DFT results

* Sr3GeO5 in P4/ncc, No. 130, Al_Ge: r²SCAN with HSE06 band edges (remark: further charges may be stable) unpaired electron number in the q = 0 state 1, unpaired electron number in the q = -1 state 0.00